Simulation summary

r²SCAN+rVV10 run on amorphous In2O3-ZnO (42.9 mol% In2O3, balance ZnO) (remark: a learned potential made the glass) finished: electronic dielectric constant = 4.54, static dielectric constant = 15.3
r²SCAN+rVV10 run on amorphous Sn64Zr30Zn6 oxide (remark: a learned potential made the glass) finished: electronic dielectric constant = 4.32, static dielectric constant = 15.5
r²SCAN+rVV10 run on amorphous Hf69Ta31 oxide (remark: a learned potential made the glass) finished: electronic dielectric constant = 4.46, static dielectric constant = 20.8
r²SCAN+rVV10 run on amorphous Si90B10 oxynitride with 90% N (remark: a learned potential made the glass) finished: electronic dielectric constant = 3.91, static dielectric constant = 7.75
r²SCAN+rVV10 run on amorphous Ta2O5-Nb2O5-HfO2-GeO2 (molar ratio 30:23.8:27.7:18.5) (remark: a learned potential made the glass) finished: electronic dielectric constant = 4.11, static dielectric constant = 17.2
r²SCAN+rVV10 run on amorphous In2O3/Ga2O3-doped SnO2 (11.2 mol% In2O3 and 7.1 mol% Ga2O3) (remark: a learned potential made the glass) finished: electronic dielectric constant = 4.31, static dielectric constant = 15.6
r²SCAN+rVV10 run on amorphous Nb2O5-TiO2-La2O3 (molar ratio 40.2:42.5:17.3) (remark: a learned potential made the glass) finished: electronic dielectric constant = 4.70, static dielectric constant = 26.6
r²SCAN+rVV10 run on amorphous SnO2-Al2O3-ZnO (molar ratio 69.1:21.2:9.7) (remark: a learned potential made the glass) finished: electronic dielectric constant = 3.85, static dielectric constant = 12.7
r²SCAN+rVV10 run on amorphous Se56Ge26Te18 (remark: a learned potential made the glass) finished: electronic dielectric constant = 8.04, static dielectric constant = 11.4
r²SCAN+rVV10 run on amorphous SiO2-B2O3 (molar ratio 85.7:14.3) (remark: a learned potential made the glass; the cells have voids) finished: electronic dielectric constant = 2.14, static dielectric constant = 3.67
r²SCAN+rVV10 run on amorphous Ge25S75 (remark: a learned potential made the glass) finished: electronic dielectric constant = 4.36, static dielectric constant = 5.64
r²SCAN+rVV10 run on amorphous Se52Si48 (remark: a learned potential made the glass) finished: electronic dielectric constant = 6.18, static dielectric constant = 7.93
r²SCAN+rVV10 run on amorphous HfO2-La2O3-Al2O3-Y2O3 (molar ratio 49.6:19.5:18:12.8) (remark: a learned potential made the glass) finished: electronic dielectric constant = 3.90, static dielectric constant = 18.8
r²SCAN+rVV10 run on amorphous Sb40Se32Te28 (remark: a learned potential made the glass) finished: electronic dielectric constant = 15.1, static dielectric constant = 45.4
r²SCAN+rVV10 run on amorphous Se53Sb47 (remark: a learned potential made the glass) finished: electronic dielectric constant = 12.3, static dielectric constant = 33.8
r²SCAN+rVV10 run on amorphous HfO2-BaO-Sc2O3 (molar ratio 61.5:35.9:2.6) (remark: a learned potential made the glass) finished: electronic dielectric constant = 3.79, static dielectric constant = 18.4